* Ba6Mg2In (space group Fmmm), (100) surface, 12.1 Å film: vdW-DF DOS within ~0.2 eV of EF 0.971 states/eV per atom
* Ru2RhAg (space group Pmmm, no. 47): optB88-vdW DOS within ~0.2 eV of EF 1.327 states/eV per atom, average electron speed at the Fermi level 3.150 10⁵ m/s